With r²SCAN+U fit to orders, Monte Carlo, we obtain for Co2O(PO4) in C2/c (transition: Néel) a Néel temperature by the fit to orders of 296 K.